First-principles data

Pt4RhLa7 [Cm, #8] by r²SCAN → ρλ product along the least favorable axis 33.6 ×10⁻¹⁶ Ω m²
Sn4PtCo [P4/mmm, #123] by r²SCAN → ρλ product along the least favorable axis 23.0 ×10⁻¹⁶ Ω m²